When hexagonal InSb (P-6m2) is calculated with PBEsol, the volume of the conventional unit cell (Z = 1) is 51.99 Å³ and the volume per atom is 26.00 Å³. When trigonal MgPbSnSe₃ (P3m1) is calculated with MACE-MPA-0 (machine-learned potential), the volume of the conventional unit cell is 158.1 Å³ and the number of atoms in the cell is 6.